Computed values

K$_5$AgI$_6$ (C2/m); r²SCAN+rVV10; unit cell volume: 958.3 Å³; number of formula units Z: 2
LaAg2 (I4/mmm); DFT (PBEsol); unit cell volume (6 atoms): 137.9 Å³
BiMnO3 (P21/c); r²SCAN+U; unit cell volume (20 atoms): 243.6 Å³; volume per atom: 12.18 Å³
ZnCd$_4$SSe$_2$Te$_2$ (Cm); Stillinger-Weber (force field); unit cell volume: 565.5 Å³; number of atoms in the cell: 20
Ti$_4$O (Pm-3m); MACE-MPA-0 (machine-learned potential); unit cell volume (5 atoms): 69.23 Å³; volume per atom: 13.85 Å³
NaAlTe$_2$ (I4/mcm); r²SCAN+rVV10; unit cell volume: 458.7 Å³; number of formula units Z: 4; volume per atom: 28.67 Å³
CuBS2 (I-42d); hybrid DFT (HSE06); unit cell volume: 226.6 Å³; number of formula units Z: 4; volume per atom: 14.16 Å³
Sr$_3$CaSi$_4$O$_{12}$ (C2); DFT (r2SCAN); unit cell volume: 540.8 Å³; number of formula units Z: 2
H-phase Ti$_2$SC; PET-MAD-S 1.6 (machine-learned potential); unit cell volume (8 atoms): 99.95 Å³; volume per atom: 12.49 Å³
Mg$_3$TiNi$_2$ (Fd-3m); DFT (r2SCAN); unit cell volume: 1546 Å³; number of formula units Z: 16
BaRh$_4$Sn$_{12}$ (Im-3); DFT (r2SCAN); unit cell volume: 845.6 Å³; number of atoms in the cell: 34; volume per atom: 24.87 Å³
BaSrZr2O6 (Amm2); SevenNet-l3i5 (machine-learned potential); unit cell volume: 302.5 Å³; number of atoms in the cell: 20; volume per atom: 15.12 Å³
Ga2Al3P5 (Imm2); DFT (PBEsol); unit cell volume (20 atoms): 406.7 Å³; volume per atom: 20.34 Å³
MgCoRh$_2$ (P4/mmm); DFT (r2SCAN); unit cell volume (4 atoms): 55.80 Å³
STO (P4mm); MACE-MPA-0 (machine-learned potential); unit cell volume (Z = 1): 61.72 Å³
AuZn (P-6m2); PET-OMAD-S (machine-learned potential); unit cell volume (Z = 1): 35.89 Å³
Fe$_3$PtNi$_4$ (P4/mmm); MACE-MPA-0 (machine-learned potential); unit cell volume (8 atoms): 95.78 Å³
ScSb$_2$ (P4/nmm); r²SCAN+rVV10; unit cell volume (Z = 4): 312.6 Å³
Cd6SSeTe4 (P3m1); SCAN; unit cell volume (Z = 1): 384.0 Å³
RuPd$_2$NiGe$_2$ (P-4m2); DFT (PBE); unit cell volume (6 atoms): 88.52 Å³; volume per atom: 14.75 Å³
Ge7C (P-43m); PET-OMAD-S (machine-learned potential); unit cell volume (8 atoms): 157.0 Å³
Ga$_3$SiSn$_4$Bi$_4$ (Cm); DFT (PBEsol); unit cell volume: 594.5 Å³; number of formula units Z: 2
LiMoO$_2$ (C2/m); r²SCAN+U; unit cell volume: 81.52 Å³; number of formula units Z: 2
Co$_4$PdPt$_3$ (I4/mmm); DFT (r2SCAN); unit cell volume: 213.4 Å³; number of atoms in the cell: 16